First-principles data

## monoclinic CaIn₄ (C2/m)
r2SCAN results
unscreened plasma energy of free electrons: 3.48 eV
least unscreened plasma energy over polarisations: 2.88 eV
lowest plasmon: 11.32 eV
plasmonic quality −ε1/ε2 at 633 nm: 0.21
sunlight absorbed by an opaque piece: 34 %
daylight through a 10 nm film: 13 %

## rhombohedral Cu₄InP₁₀ (R3m)
r2SCAN results
unscreened plasma energy of free electrons: 2.22 eV
least unscreened plasma energy over polarisations: 2.00 eV
lowest plasmon: 17.71 eV
sunlight absorbed by an opaque piece: 66 %
daylight through a 10 nm film: 44 %
width of hyperbolic range: 0.00 eV

## tetragonal Ag₃Au₁₂Sb (P4/mmm)
r2SCAN results
unscreened plasma energy of free electrons: 5.87 eV
least unscreened plasma energy over polarisations: 5.55 eV
plasmonic quality −ε1/ε2 at 633 nm: 1.9
sunlight absorbed by an opaque piece: 23 %
daylight through a 10 nm film: 41 %
width of hyperbolic range: 0.00 eV

## orthorhombic Hg (Cmmm)
r2SCAN results
unscreened plasma energy of free electrons: 7.37 eV
least unscreened plasma energy over polarisations: 6.95 eV
lowest plasmon: 1.77 eV
interband onset: 1.93 eV
width of clear window above plasmon: 0.16 eV
sunlight absorbed by an opaque piece: 32 %